First-principles data

| Crystal | Space group | Functional | Result |
|---|---|---|---|
| MgHgSe2 | I-42d | r²SCAN | unit cell volume 445.1 Å³; number of atoms in the cell 16 |
| Mn2STe | Cm | GGA-PBEsol | unit cell volume 171.6 Å³; number of formula units Z 2 |
| PtNi3GeSi | P3m1 | SevenNet-l3i5 (machine-learned potential) | unit cell volume 157.1 Å³; number of formula units Z 2 |
| IrPt3Si4 | Pm | MACE-MPA-0 (machine-learned potential) | unit cell volume 120.2 Å³; number of atoms in the cell 8 |
| Y3CH5 | P-62m | GGA-PBEsol | unit cell volume (Z = 1) 110.2 Å³ |
| BaAl2S4 | I422 | WC | unit cell volume (14 atoms) 348.8 Å³; volume per atom 24.91 Å³ |
| Al5P4As | R-3m | GGA-PBEsol | unit cell volume (hexagonal axes) 490.9 Å³; number of formula units Z 3 |
| Cs2NaUCl6 | Fm-3m | r²SCAN+rVV10 | unit cell volume 1275 Å³; number of formula units Z 4 |